DFT results

[r²SCAN] LaRh2B2N (I4/mmm): cell volume V (Z = 2) = 151.0 Å³
[GGA-PBEsol] tetragonal Al3 Ir1 Ni1 Ru1 (P4mm, #99): volume of the unit cell = 76.70 Å³, number of atoms in the cell = 6
[r²SCAN] monoclinic Bi1 O64 Sc15 Ta16 (C2, #5): unit cell volume = 2258 Å³, number of atoms in the cell = 192
[SevenNet-0 (machine-learned potential)] orthorhombic Ag2 F5 In1 (Cmcm, #63): volume of the conventional unit cell (32 atoms) = 594.8 Å³, volume per atom = 18.59 Å³
[MACE-MPA-0 (machine-learned potential)] TiMg2 (P6/mmm): cell volume = 60.86 Å³, number of formula units Z = 1, volume per atom = 20.29 Å³
[optB88-vdW] rhombohedral C1 Ti1 W1 (R3m, #160): volume of the conventional unit cell (hexagonal axes) = 114.3 Å³, number of formula units Z = 3
[GGA-PBE] rhombohedral Cr15 Ir2 Tb2 (R3̄m, #166): unit cell volume (hexagonal axes) = 788.3 Å³, number of atoms in the cell = 57
[r²SCAN] rhombohedral Li1 S2 Sc1 (R3̄m, #166): unit cell volume (hexagonal axes) = 215.2 Å³, number of formula units Z = 3
[N12] monoclinic Co4 Ge4 Ti1 V3 (Pm, #6): unit cell volume (12 atoms) = 151.4 Å³
[HSE06] tetragonal Ca3 Cu2 Ga1 (P4/mmm, #123): unit-cell volume = 144.6 Å³, number of atoms in the cell = 6
[GGA-PBE] rhombohedral aluminum carbide (R3̄m, #166): unit cell volume (hexagonal axes, 21 atoms) = 244.9 Å³
[PET-OMAD-S (machine-learned potential)] B3 beryllium sulfide: unit cell volume = 113.4 Å³, number of atoms in the cell = 8
[GGA-PBEsol] CsSrBr3 (Pnma): unit-cell volume = 791.6 Å³, number of atoms in the cell = 20
[vdW-DF3-opt2] monoclinic Cl1 I2 Sc1 (Cm, #8): cell volume V (8 atoms) = 323.8 Å³
[GGA-PBEsol] wurtzite GaN (P63mc): unit cell volume (Z = 2) = 45.49 Å³
[HSE06] triclinic Be3 Cl1 F1 H4 (P1, #1): unit-cell volume (9 atoms) = 106.8 Å³, volume per atom = 11.87 Å³
[MACE-MPA-0 (machine-learned potential)] HfZrSnC (P63mc): volume of the unit cell (8 atoms) = 141.5 Å³
[r²SCAN] monoclinic Ba2 F4 Mo1 O3 (Cc, #9): unit cell volume = 626.0 Å³, number of formula units Z = 4
[MACE-MPA-0+D3(BJ) (machine-learned potential)] tetragonal AlTaO₄ (aluminum tantalate) (I4₁md, #109): cell volume V = 250.9 Å³, number of formula units Z = 4
[EAM (force field)] L12 AuCu3 (Pm-3m): conventional cell volume (4 atoms) = 52.11 Å³
[r2SCAN+rVV10] K2NiF4-type Rb2MgF4 (I4/mmm): unit cell volume = 221.9 Å³, number of atoms in the cell = 14
[r²SCAN] monoclinic Co1 Se3 Y4 (P2/c, #13): unit cell volume (Z = 2) = 387.4 Å³
[r²SCAN] trigonal Al4 C3 Mo1 (P3m1, #156): cell volume V = 869.8 Å³, number of atoms in the cell = 72, volume per atom = 12.08 Å³
[r²SCAN] rhombohedral ordered BTe₀.₅Se₀.₅ (R3m, #160): unit cell volume (hexagonal axes, 12 atoms) = 232.7 Å³, volume per atom = 19.39 Å³
[r²SCAN] LiCa2Si3 (Pnnm): unit cell volume = 516.0 Å³, number of atoms in the cell = 24, volume per atom = 21.50 Å³
[r2SCAN+rVV10] spinel Lu₂MgSe₄: unit-cell volume = 1484 Å³, number of formula units Z = 8
[LDA] In2Ga3P4Sb (Cm): unit-cell volume = 464.5 Å³, number of atoms in the cell = 20, volume per atom = 23.22 Å³
[PET-OMAD-S (machine-learned potential)] tetragonal Ir1 Ru1 (P4/mmm, #123): unit cell volume (Z = 1) = 27.38 Å³, volume per atom = 13.69 Å³
[MS2] tetragonal Al1 N1 Sc2 Zr1 (P4/mmm, #123): unit cell volume (Z = 1) = 86.18 Å³
[r²SCAN] rhombohedral C7 Si6 Sn1 (R3m, #160): conventional cell volume (hexagonal axes) = 466.3 Å³, number of formula units Z = 3
[GGA-PBEsol] Hf2Si2CGe3 (Amm2): volume of the unit cell (Z = 2) = 312.4 Å³
[r²SCAN] rhombohedral Ge1 Li2 Mo1 O6 (R3̄, #148): conventional cell volume (hexagonal axes) = 284.2 Å³, number of formula units Z = 3